Simulation summary

At the r²SCAN level, La2YNi2 [Cmmm] shows a mean Bader basin volume V_Bader of La of 25.9 Å^3, a mean Bader basin volume V_Bader of Y of 30.9 Å^3 and a mean Bader basin volume V_Bader of Ni of 21.2 Å^3.

According to r²SCAN, TaPd9Sn2 [P4/mmm] has a ratio of absorption cross-section to particle volume for a small sphere suspended in water at wavelengths of 400 to 700 nm of 12 μm²/μm³ and a ratio of absorption cross-section to particle volume for a small sphere suspended in water at wavelengths of 700 to 1350 nm of 2.6 μm²/μm³.

According to r²SCAN, HfCrB4 [Cmmm] has a heat of formation of -0.69 eV/atom.

According to r2SCAN with HSE06 band edges, the point defect H_i in Ba6SrZr(BO3)6 [R-3] (under the most favorable growth conditions for the defect) has a midgap formation energy of 1.42 eV.

According to r2SCAN+rVV10, the platinum (111)/rock salt-structured vanadium nitride (001) interface has an ideal work of separation (W_sep) of 2.41 J m⁻², a work of adhesion (capped at twice the metal surface energy) of 2.41 J m⁻², a wetting angle of 81 deg and an equilibrium interface separation deq of 2.04 Å.

According to r²SCAN, 2H-AuAlO2 [P63/mmc] has a modulus of rigidity of 78 GPa and a Young modulus of 205 GPa.

At the r²SCAN level, BiPdSe [P213] shows a Tc (μ* = 0.10) of 0.51 K and a Tc (μ* = 0.16) of 0.00 K.

At the AM05 level, L12 Pt3In shows a DOS within ~0.2 eV of EF of 0.741 states/eV per atom and an average band velocity magnitude at EF of 3.995 10⁵ m/s.